First-principles data

compound, space group, system, functional, remark, result
NaMgGaS3O12, R3c, -, r2SCAN shifted to the HSE06 gap, -, ordinary refractive index at 589 nm 1.57; RI at 589 nm (along c) 1.58
Ga4Zn5Mg2, Immm, -, r²SCAN, -, (ρλ)_max (worst transport axis) 17.4 ×10⁻¹⁶ Ω m²
orthorhombic NiLi2O2, -, -, r2SCANh, -, enthalpy of formation -1.76 eV/atom
GaPdV2, P4/mmm, -, r²SCAN, -, n(V 3d) per atom summed over filled states 3.9; mean energy of the filled vanadium 3d states measured from the Fermi level -1.41 eV; n(Pd 4d) per atom summed over filled states 9.2; mean energy of the filled palladium 4d states measured from the Fermi level -3.73 eV; n(Ga 4s) per atom summed over filled states 1.2; mean energy of the filled gallium 4s states measured from the Fermi level -7.15 eV
NiGeTaO6, P42nm, -, r2SCAN+U, -, ⟨V_Bader⟩(Ni) 7.7 Å^3; ⟨V_Bader⟩(Ge) 6.0 Å^3; ⟨V_Bader⟩(Ta) 8.9 Å^3; ⟨V_Bader⟩(O) 11.6 Å^3
Mo3Fe3C, Fd-3m, -, r²SCAN, -, bulk elastic modulus 229 GPa
PtMn2Hf3, P4/mmm, -, r²SCAN, -, wavelength of the reflectance dip 500 nm; minimum reflectance of the dip 51 %
PdTiZr, P4/mmm, "neutral titanium vacancy, 54-site supercell, all Δμ = 0 relative to the elemental phases", GGA-PBEsol, -, E_f 2.58 eV
Co6ZrGe4Si2, P-6m2, -, r²SCAN, -, a-axis lattice constant 4.975 Å; c 7.592 Å; density ρ 8.076 g/cc; mean nearest-neighbour distance 2.401 Å; shortest Zr–neighbor distance in the first coordination shell 2.591 Å; d_max from Zr to its first coordination shell 3.129 Å
HgZnO2, R-3m, -, r2SCAN+SOC, "The undoped crystal's own electrons and holes change the coefficient by 10 μV/K or more up to 10¹⁸ per cm³ at 900 K, and the second set's often at heavier doping and lower temperature too. Those values hang on the gap, and on giving electrons and holes the same relaxation time. r2SCAN usually makes a gap too narrow. HSE06 gives these bands a gap of 2.28 eV", Seebeck coefficient at zero doping and 600 K with 1/τ(E) ∝ DOS(E) -906 uV/K; Seebeck coefficient at zero doping and 900 K with 1/τ(E) ∝ DOS(E) -595 uV/K
ferroelectric orthorhombic zirconium(IV) oxide, -, titanium interstitial defect, HSE, further charges may be stable, trap level E_t − E_v (+1/0) 4.32 eV; trap depth E_c − E_t (+1/0) 1.18 eV
Sn2GeTe3, Pm, -, r2SCAN+rVV10, -, n(Te 5s) per atom summed over filled states 1.8; band center ε_5s − E_VBM of occupied Te states -11.79 eV; n(Te 5p) per atom summed over filled states 4.2; band center ε_5p − E_VBM of occupied Te states -3.33 eV
MnRh2Al3, P4/mmm, -, BLYP, -, D(E) averaged from about 0.2 eV below to about 0.2 eV above E_F 0.479 states/eV per atom; spin polarization near E_F -63.13 %; largest atomic spin magnetic moment 1.665 μB
Sr3As4Te3, P2/c, -, HSE, -, calculated min. direct gap 0.92 eV; calculated band gap including spin-orbit coupling 0.76 eV
"cubic GeTe(100) on an orthorhombic Pb2OClF(001) substrate, coincidence cell 2", -, -, r2SCAN+rVV10, -, interfacial work of separation 0.445 J/m2; minimum interfacial distance 2.16 Å; dipole-induced potential shift at the interface 0.383 eV
a-Ga0.74Sn0.26O1.63, -, -, r2SCAN+rVV10, a learned potential made the glass, harmonic c_V at 500 K 0.535 J/g·K; harmonic c_V at 600 K 0.554 J/g·K